First-principles data

cesium hexafluorotitanate(IV) (P3̄m1); DFT (r2SCAN); m_h* (ab plane): 23 m0
Gd₅In₃O (101) surface (I4/mcm), Gd termination above InO and, on the other side, In termination above 3 Gd; DFT (r2SCAN); surface energy γ̄ (mean of top and bottom surfaces): 1.10 J/m^2; mean tensile surface stress τ (in-plane average): 0.4 N/m
potassium fluoroselenite (Pnma); DFT (r2SCAN); net magnetic moment μ: 0.00 Bohr magnetons per atom
Hg₂SiO₄ (Fddd); r2SCAN+rVV10; theoretical direct band gap: 1.83 eV; theoretical SOC-corrected band gap: 1.84 eV
tetragonal yttrium oxide fluoride, antisite oxygen on the fluorine sublattice; DD-RSH-CAM (remark: further charges may be stable); (1−/0) CTL above the VBM: 2.35 eV; (1−/0) CTL below the CBM: 6.06 eV
HfNiAs₂ (P4₂/mmc); r2SCAN+rVV10; net magnetic moment μ: 0.00 Bohr magnetons per atom
ZnSnAsP (I2₁2₁2₁), carbon dopant on an arsenic site; DD-RSH-CAM; (1−/0) CTL above the VBM: 0.02 eV; (1−/0) CTL below the CBM: 1.19 eV
monogermane (P2₁2₁2₁); r2SCAN+rVV10; minimum Ge–H interatomic distance: 1.52 Å
cubic scandium sesquioxide (Ia3̄); vdW-DF2; bulk modulus B_0: 160 GPa; vs lab value: bulk modulus = 154 GPa
iron(III) arsenate (P1̄), manganese dopant on an iron site, site fraction 1/10; DFT (LDA); total magnetic moment per cell: 1 Bohr magnetons; largest local magnetic moment (spin contribution): 4.054 Bohr magnetons
SmCrO3 (Pnma); r2SCAN+U; formation energy: -3.20 eV atom⁻¹
monoclinic zirconium(IV) oxide, vacancy–niobium defect pair (V_{Zr}–Nb_{Zr}); hybrid DFT (HSE06) (remark: the host may rearrange around Nb_Zr–v_Zr(0); the host may rearrange around v_Zr(-1); v_Zr can rearrange into a lower defect); binding energy of the complex (positive if bound) for (Nb_{Zr}–V_{Zr})⁰ from Nb_{Zr}¹⁺ + V_{Zr}¹⁻: 0.57 eV
ScZrFeAl₃ (R3m); DFT (r2SCAN); ρ: 4.43 g/cm3; formation energy with respect to competing phases: 18 meV atom⁻¹; atomization energy per atom: 4.67 eV atom⁻¹; D(E_F): 0.60 per eV per atom
Pd₈SnP₂ (C2/m); DFT (r2SCAN); color coordinate L*: 78; CIE a*: -2; CIELAB b* (+ yellow, − blue): 6; colour coordinate C* (CIELAB): 6
orthorhombic BaF2 (Pnma); DFT (r2SCAN); average Bader charge of Ba: 1.71 e; average Bader charge of F: -0.85 e
CrNi3 (Pmmm), +1% biaxial strain in the (001) plane; MEAM (force field); total energy per atom referenced to zero strain: 2.387 meV atom⁻¹; average in-plane normal stress (+ tensile, − compressive): 3.370 GPa
BaCuP (101̄0) surface (P6₃/mmc), a half layer of Ba termination above CuP; DFT (r2SCAN); specific surface energy: 0.88 J/m^2
ZrGe (Cmcm), +1.5% biaxial strain in the (001) plane; hybrid DFT (HSE06); lowest zone-center optical phonon frequency (negative if imaginary): 97.96 1/cm
NiV3(PO4)6 (P1); r2SCAN+U; average volume per atom: 12.4 Å3/atom
NaNd₂RuO₆ (P2₁/c), calculated at 300 K; DFT (r2SCAN); κ_L along a: 3.0 W/(m·K); LTC along the b-axis: 3.5 W/(m·K); κ_L,c: 2.7 W/(m·K)
BaPdH₂Cl₈ (P1̄); r2SCAN+rVV10; zz component of the Ba electric-field-gradient tensor in its principal axis system: -7.77 ×10²¹ V/m²; Ba-site field-gradient asymmetry parameter: 0.44; Ba NQCC (absolute value): 44.3 MHz; highest zero-field quadrupole resonance frequency of the Ba nuclei: 22.9 MHz; zz component of the H electric-field-gradient tensor in its principal axis system: 1.72 ×10²¹ V/m²; H-site field-gradient asymmetry parameter: 0.03
MgGaGeAs₃ (Cc), carriers: holes, per-atom: 0.1; DFT (r2SCAN); r2SCAN superconducting transition temperature at a doping of 0.1 holes per atom: 2.6 K; superconducting T_c from an anisotropic r2SCAN calculation at a hole concentration of 0.1 per atom: 2.7 K; r2SCAN electron-phonon coupling constant λ at a doping of 0.1 holes per atom: 0.60; logarithmic average phonon frequency ω_log at 0.1 holes per atom in r2SCAN: 11.4 meV
MgHgSi2P4 (I-4), Li on Hg's site, in the growth that favours it most; r2SCAN with HSE06 band edges; E_f(q = +1, E_F = E_VBM): 1.80 eV; E_f(q = 0, E_F = E_VBM): 1.35 eV; E_f(q = -1, E_F = E_VBM): 1.40 eV
MnCoCdSi (P4mm), (100) biaxial strain, ε = +2.4%; DFT (PBEsol); c lattice constant: 7.029 Å; ρ: 7.893 g/cm3; average nearest-neighbor distance ⟨d_NN⟩: 2.454 Å; minimum first-shell coordination distance d_min of Co: 2.306 Å; longest Co bond length in the first coordination shell: 2.306 Å; strain perpendicular to the (100) plane: -1.293 %
ilmenite-type lithium metaniobate (R3̄), interstitial lithium, under the most favorable growth conditions for the defect; r2SCAN with HSE06 band edges (remark: further charges may be stable); ΔH_f (E_F = E_VBM + E_g/2): -0.80 eV
Sc₃Pd₂Ag₃ (P6̄2m); DFT (r2SCAN); bulk modulus B_0: 97 GPa
ErAuAl (Pnma); DFT (r2SCAN); unscreened free-electron (Drude) plasma energy: 3.70 eV; minimum unscreened ħω_p over polarizations: 2.90 eV; energy of the lowest plasmon mode: 14.06 eV; −ε_1/ε_2 at 633 nm: 0.14; percentage of solar radiation absorbed by an opaque slab: 42 %; fraction of daylight transmitted by a 10-nm-thick film: 30 %
TiS₂/ZrS₃ monolayer; r2SCAN+rVV10; work of separation without relaxation: 0.274 J/m^2; interfacial spacing: 3.26 Å; WF of the contact: 5.97 eV; vacuum level shift on adding the 2D layer: -0.212 eV
Sn₂C₃Si₃ (Cmm2); hybrid DFT (HSE06); theoretical electronic band gap: 0.00 eV
Zr₃MoW₂Si₃ (Amm2); DFT (PBEsol) (remark: doubtful); λ: 0.882; electronic MFP λ_e (T = 300 K): 1.417 nm
Cs₃AgCd₂Br₈ (P3̄m1); r2SCAN+rVV10; minimum Cd–Br interatomic distance: 2.52 Å; minimum Ag–Br interatomic distance: 2.82 Å; minimum Cs–Br interatomic distance: 3.43 Å
potassium cobalt formate (P6₃22); r2SCAN+U; zz component of the C electric-field-gradient tensor in its principal axis system: 4.30 ×10²¹ V/m²; C-site field-gradient asymmetry parameter: 0.50; zz component of the O electric-field-gradient tensor in its principal axis system: -11.5 ×10²¹ V/m²; O-site field-gradient asymmetry parameter: 0.59; O NQCC (absolute value): 7.11 MHz; highest zero-field quadrupole resonance frequency of the O nuclei: 2.01 MHz